DFT results

- RbNbAs2O8 [C2/m]: DFT (r2SCAN) G 17.7 GPa, Young's modulus 44.1 GPa, Poisson's ratio ν 0.25, ρ_calc 3.75 g/cm3, bulk modulus (K) 19.6 GPa, universal anisotropy index (5G_V/G_R + K_V/K_R − 6) 3.7
- Au(111)/Bi2Te2Se(0001), coincidence cell 2: r2SCAN+rVV10 (remark: this method failed a lab check: work of separation) ideal work of separation (W_sep) 0.662 J/m^2
- Bi9La2Ca [P4/mmm]: r2SCAN+rVV10 DOS(E_F) (with SOC) 0.69 per eV per atom
- SiO2, F migration by the interstitial mechanism, α-quartz, charge -1: hybrid DFT (HSE06) (remark: this method missed its lab check) migration energy E_m parallel to [0 0 1] 0.26 eV
- SrHo2Te4 [P2/m]: r2SCAN+rVV10 incompressibility 36 GPa
- AlCoRuNb [F-43m]: DFT (LDA) net magnetic moment μ 0.1 μB/atom
- hexagonal Laves phase Mn2Co3Ge [P63/mmc]: DFT (r2SCAN) polycrystalline transverse sound velocity 2.785 km/s, elastic Debye temperature θ_D 396.9 K
- α-GaAgO2: DFT (r2SCAN) Ag 4d PDOS per atom integrated over occupied states 9.7, centre of gravity of the occupied Ag 4d states with respect to the top of the valence band -3.28 eV, Ga 4s PDOS per atom integrated over occupied states 0.5, centre of gravity of the occupied Ga 4s states with respect to the top of the valence band -6.53 eV, Ga 4p PDOS per atom integrated over occupied states 0.7, centre of gravity of the occupied Ga 4p states with respect to the top of the valence band -4.52 eV
- Ga4AgPd3Y2 [P-4m2]: DFT (r2SCAN) ⟨V_Bader⟩(Y) 16.4 Å³, ⟨V_Bader⟩(Pd) 22.4 Å³, ⟨V_Bader⟩(Ag) 20.3 Å³, ⟨V_Bader⟩(Ga) 16.5 Å³
- Li4NiCo3(PO4)4 [Pm]: r2SCAN+U saturation magnetization 0.041 T
- TiGaSi [Cmcm]: DFT (r2SCAN) elastic stiffness constant C11 228 GPa, elastic stiffness constant C12 74.7 GPa, elastic stiffness constant C13 108 GPa, elastic stiffness constant C22 185 GPa, elastic stiffness constant C23 58.2 GPa, elastic stiffness constant C33 261 GPa
- CaBi2O5 [C2/c]: DFT (r2SCAN) heat of formation -1.6 eV atom⁻¹